DFT results

| compound | space group | method | heat capacity C$_{v}$ at 50 K [J/(mol K)] | heat capacity C$_{v}$ at 100 K [J/(mol K)] | heat capacity C$_{v}$ at 200 K [J/(mol K)] | heat capacity C$_{v}$ at 298 K [J/(mol K)] | heat capacity C$_{v}$ at 600 K [J/(mol K)] | heat capacity C$_{v}$ at 1000 K [J/(mol K)] |
|---|---|---|---|---|---|---|---|---|
| orthorhombic ScTaO$_{4}$ (scandium tantalate) | Pnc2 | DFT-r2SCAN | 12.6 | 40.8 | 86.4 | 111.6 | 137.4 | 145.2 |